Computed values

## AgCu₄Ta₃O₁₂ (space group No. 2)
r2SCAN+U results
density ρ: 8.40 g/cc
energy above the convex hull of competing phases: 55 meV atom⁻¹

## BeCu₂GeS₄ (space group No. 121)
PBEsol results
density ρ: 4.152 g/cc
mean nearest-neighbor separation: 2.175 Å
unit-cell edge length a: 5.053 Å
cell length c: 10.56 Å
mean distance between the germanium site and the 4 closest atoms: 2.266 Å

## FeGa (space group Pm-3m), no spin
r²SCAN results
density ρ: 8.96 g/cc
crystal binding energy relative to isolated atoms: 3.52 eV atom⁻¹
D(EF): 1.587 per eV per atom

## Ce₂ReIr₃ (space group No. 194), without spin polarization
r²SCAN results
density ρ: 15.79 g/cc
crystal binding energy relative to isolated atoms: 6.80 eV atom⁻¹
D(EF): 1.193 per eV per atom

## AuPd₄NiSn₂ (space group No. 38)
PBEsol results
density ρ: 12.21 g/cc
mean nearest-neighbor separation: 2.743 Å
unit-cell edge length a: 4.575 Å
b lattice parameter: 5.664 Å
cell length c: 9.640 Å
mean distance between the palladium site and the 12 closest atoms: 2.807 Å

## HfTi₅Bi₂ (space group No. 123)
r²SCAN results
density ρ: 8.87 g/cc
energy above the convex hull of competing phases: 71 meV atom⁻¹
crystal binding energy relative to isolated atoms: 4.41 eV atom⁻¹
D(EF): 0.80 per eV per atom

## K₂AuSb (space group No. 63)
r2SCAN+rVV10 results
density ρ: 5.01 g/cc
energy above the convex hull of competing phases: -37 meV atom⁻¹
crystal binding energy relative to isolated atoms: 2.70 eV atom⁻¹

## Co₃ZnC (space group No. 221)
r²SCAN results
density ρ: 8.19 g/cc

## EuFeCoP₂ (space group No. 119)
PBEsol results
density ρ: 7.487 g/cc
mean nearest-neighbor separation: 2.348 Å
unit-cell edge length a: 3.699 Å
cell length c: 10.66 Å
mean distance between the europium site and the 20 closest atoms: 3.245 Å

## CsKGaInCl₆ (space group No. 146)
r²SCAN results
density ρ: 3.126 g/cc
mean nearest-neighbor separation: 2.652 Å
unit-cell edge length a: 7.678 Å
cell length c: 17.77 Å
mean distance between the gallium site and the 6 closest atoms: 2.392 Å

## La₄SiO₂ (space group No. 63)
r²SCAN results
density ρ: 6.43 g/cc
energy above the convex hull of competing phases: 59 meV atom⁻¹
crystal binding energy relative to isolated atoms: 5.68 eV atom⁻¹
D(EF): 0.43 per eV per atom

## non-crystalline SnZnGeOx (Sn:Zn:Ge = 57:26:17)
r2SCAN+rVV10 results
remark: a learned potential made the glass
density ρ: 6.100 g/cc
elastic modulus: 122.018 GPa
mean number of nearest neighbours around a cation: 5.361
average distance between bonded atoms: 2.020 Å
per-atom formation energy: -1.710 eV atom⁻¹

## Zn₃Al₂As₄ (space group No. 38)
HSE06 results
density ρ: 4.73 g/cc

## non-crystalline SiAlScOx (Si:Al:Sc = 48:43:9)
a learned potential results
density ρ: 2.580 g/cc
total atomic number density: 74.730 atoms/nm³
mean cation co-ordination number: 4.258

## SiICl₂ (space group No. 2)
rev-vdW-DF2 results
density ρ: 2.84 g/cc

## amorphous Sn51Zn29Zr11In9 oxide
r2SCAN+rVV10 results
remark: a learned potential made the glass
density ρ: 6.24 g/cc

## amorphous Ta89Y11 oxide
r2SCAN+rVV10 results
remark: a learned potential made the glass
density ρ: 7.34 g/cc

## InN (space group F-43m), +2% uniaxial strain along [110]
r²SCAN results
density ρ: 6.783 g/cc
mean nearest-neighbor separation: 2.169 Å
minimum distance from N to its nearest neighbors: 2.169 Å
longest N bond length in the first coordination shell: 2.175 Å
mean transverse strain ε_trans: -0.655 %
experimental value: unstrained InN (cubic, F-43m): density = 6.97 g/cm³ (X-ray)

## BiNb₆S₈ (space group No. 147)
r²SCAN results
density ρ: 6.21 g/cc

## Hf₆IrN₄ (space group No. 63)
r²SCAN results
density ρ: 14.51 g/cc
energy above the convex hull of competing phases: 33 meV atom⁻¹
crystal binding energy relative to isolated atoms: 7.53 eV atom⁻¹
D(EF): 0.33 per eV per atom

## Ba₄CoTa₁₀O₃₀ (space group No. 44)
r2SCAN+U results
density ρ: 7.96 g/cc

## amorphous Sb35As10Ge10Se45
r2SCAN+rVV10 results
remark: a learned potential made the glass
density ρ: 5.197 g/cc
elastic modulus: 23.2 GPa
mean coordination number (MCN): 2.72
average distance between bonded atoms: 2.612 Å
per-atom formation energy: -0.0996 eV atom⁻¹

## Sr2AlO3F (space group P4/nmm)
r²SCAN results
density ρ: 4.88 g/cc
energy above the convex hull of competing phases: 17 meV atom⁻¹
crystal binding energy relative to isolated atoms: 5.80 eV atom⁻¹

## Gd₃AlO₆ (space group No. 2)
r²SCAN results
density ρ: 7.36 g/cc
energy above the convex hull of competing phases: 170 meV atom⁻¹
crystal binding energy relative to isolated atoms: 6.75 eV atom⁻¹